compound	symmetry	case	theory	remark	highest phonon wavenumber at q = 0 (without LO–TO splitting) [1/cm]
B<sub>2</sub>Ga	#191	on the lattice of AlB2	HSE	without LO-TO splitting	996
AlCoIr	#216	-	PET-OMat-S (machine-learned potential)	without LO-TO splitting	298